Computed values

Q: What does HSE06+D3 give for orthorhombic As₄S₃ (tetraarsenic trisulfide) (space group Pnma, no. 62)?
A: The unit cell volume is 670.9 Å³ and the number of atoms in the cell is 28.

Task: estimate the HSEsol result for rock-salt rubidium bromide.
Answer: volume of the unit cell 320.5 Å³ and number of formula units Z 4

Q: What does rigid-ion Morse (force field) give for cubic MnCr₂O₄ (manganese chromite) (space group F4̄3m, no. 216)?
A: The conventional cell volume is 616.0 Å³ and the number of formula units Z is 8.

Q: What does PET-OMat-S (machine-learned potential) give for cubic W₅MgSe₈ (space group F4̄3m, no. 216)?
A: The unit cell volume (56 atoms) is 1221 Å³.

Q: What does PET-MAD-S 1.6+D3(BJ) (machine-learned potential) give for zinc-blende BP (space group F-43m)?
A: The volume of the conventional unit cell (Z = 4) is 92.48 Å³.

Q: What does PBEsol give for Rb2SeBr4I2 (space group C2/m)?
A: The unit cell volume is 624.8 Å³ and the number of atoms in the cell is 18.

Q: What does HSE06 give for Zn2Ta2NF11 (space group Cmmm)?
A: The cell volume V (Z = 6) is 1521 Å³.

Q: What does PET-MAD-S 1.6 (machine-learned potential) give for tetragonal Sr₂NaSiI (space group P4mm, no. 99)?
A: The volume of the unit cell (5 atoms) is 210.5 Å³.

Task: estimate the r2SCAN+rVV10 result for orthorhombic PuCuKSe₃ (space group Cmcm, no. 63).
Answer: volume of the unit cell (24 atoms) 620.2 Å³ and volume per atom 25.84 Å³

Task: estimate the MACE-MPA-0 (machine-learned potential) result for cubic diamond (carbon).
Answer: cell volume 45.80 Å³ and number of atoms in the cell 8

Q: What does rev-vdW-DF2 give for tetragonal CuZnV₂ (space group P4mm, no. 99)?
A: The conventional cell volume is 53.37 Å³ and the number of formula units Z is 1.

Task: estimate the r²SCAN result for rhombohedral YGd₃O₆ (space group R3̄, no. 148).
Answer: cell volume (hexagonal axes) 934.8 Å³, number of atoms in the cell 60 and volume per atom 15.58 Å³